Computed values

* LiMnFeO4 (Cc): r2SCAN+U ρ 4.45 g/cm³, energy relative to competing phases 58 meV atom⁻¹
* NaSb3O8 (P-62m): r2SCAN ρ 6.40 g/cm³, energy relative to competing phases 181 meV atom⁻¹, atomization energy per atom 4.04 eV/atom, electronic density of states at the Fermi level N(EF) 0.01 per eV per atom
* KTlSe (Pnma): r2SCAN ρ 5.49 g/cm³, energy relative to competing phases 28 meV atom⁻¹, atomization energy per atom 2.69 eV/atom
* HgPSeS2 (P-1): rev-vdW-DF2 ρ 5.06 g/cm³, energy relative to competing phases 2 meV atom⁻¹